When Cu2Al2Te3Se (C2) is calculated with r²SCAN with spin–orbit coupling, the undoped Seebeck coefficient (best conducting, 900 K) is -418 μV/K, the undoped Seebeck coefficient (second, 900 K) is -446 μV/K and the undoped Seebeck coefficient (third, 900 K) is -329 μV/K.

We ran r2SCAN on Ba<sub>2</sub>Nb<sub>2</sub>O<sub>7</sub> (Cmc2<sub>1</sub>) and found that its electrons per atom (filled shells, Ba 5p) is 5.9, its band centre from the valence band top (filled shells, Ba 5p) is -10.11 eV, its electrons per atom (filled shells, Nb 4d) is 2.6, its band centre from the valence band top (filled shells, Nb 4d) is -3.33 eV, its electrons per atom (filled shells, O 2p) is 5.0 and its band centre from the valence band top (filled shells, O 2p) is -2.00 eV.

We ran r2SCAN on ScPdPt (Cmcm) and found that its mean Bader basin volume (Sc) is 10.1 Å³, its mean Bader basin volume (Pd) is 18.1 Å³ and its mean Bader basin volume (Pt) is 22.9 Å³.

When Sc<sub>2</sub>Pd<sub>2</sub>Ag (C2/c) is calculated with r2SCAN, the resistivity times mean free path along worst axis is 27.4 ×10⁻¹⁶ Ω m².

We ran r2SCAN on Sn2Ge2O7 (P-1) and found that its bulk modulus is 84 GPa.

When Al2GaInN4 (P-42m) (+2% biaxial strain in the (001) plane) is calculated with r2SCAN, the volume is 12.0 Å³/atom.

We ran r²SCAN+rVV10 on C<sub>10</sub>H<sub>12</sub>CdO<sub>8</sub> (C2/c) and found that its gap slope with pressure is -38.8 meV/GPa, its computed gap slope with log volume is 0.81 eV, its computed least direct gap slope with log volume is 0.81 eV and its hydrostatic bulk modulus is 20.8 GPa.

When IrZn (P-6m2) is calculated with r2SCAN, the interband ε2 (0.5 eV) is 13, the interband ε2 (0.75 eV) is 19, the interband ε2 (1 eV) is 22, the interband ε2 (1.25 eV) is 18, the interband ε2 (1.5 eV) is 17 and the interband ε2 (2 eV) is 15.

We ran r²SCAN+rVV10 on AgInSeS (Cc) and found that its mean on site force constant (Ag) is 49 N/m, its mean on site force constant (In) is 148 N/m, its mean on site force constant (Se) is 122 N/m and its mean on site force constant (S) is 131 N/m.

When Pd4Pt3Zn2 (C2/m) is calculated with r2SCAN, the mean interband ε2 from 800 to 2500 nm is 62.

When Gd<sub>2</sub>Re<sub>3</sub>Si<sub>5</sub> (P4/mnc) is calculated with r2SCAN, the sizes of spin moments (with spin-orbit coupling, Gd) is 7.01 μB.

When Y<sub>2</sub>CuTiS<sub>5</sub> (Cmc2<sub>1</sub>) is calculated with r2SCAN, the energy of formation is -1.80 eV/atom.

We ran r2SCAN on tetragonal AgInS<sub>2</sub> and found that its electron Frohlich coupling is 0.352, its electron polaron binding is 12 meV, its electron polaron mass is 0.14 m_e, its hole Frohlich coupling is 0.745, its hole polaron binding is 26 meV and its mean longitudinal polar phonon is 34 meV.

When BaCaSc<sub>2</sub>F<sub>10</sub> (I4/mmm) is calculated with r2SCAN, the rms displacement at 298 K (Ba, c) is 0.105 Å, the rms displacement at 298 K (Ba, perpendicular to c) is 0.100 Å, the rms displacement at 298 K (Ca, c) is 0.076 Å, the rms displacement at 298 K (Ca, perpendicular to c) is 0.077 Å, the rms displacement at 298 K (Sc, c) is 0.074 Å and the rms displacement at 298 K (Sc, perpendicular to c) is 0.070 Å.

When B2 AuMg (Pm-3m) (+0.75% biaxial strain in the (001) plane) is calculated with PBEsol, the density of states within about 0.2 eV of the Fermi level is 0.282 states/eV per atom, the mean Fermi velocity is 13.42 10⁵ m/s, the energy relative to the unstrained cell is 0.081 meV/atom and the mean in-plane stress, positive in tension is 0.317 GPa.

We ran r²SCAN with HSE06 band edges on an interstitial H atom in cubic Na<sub>2</sub>S and found that its transition level above valence band (+1/0) is 2.02 eV and its transition level below conduction band (+1/0) is 1.51 eV.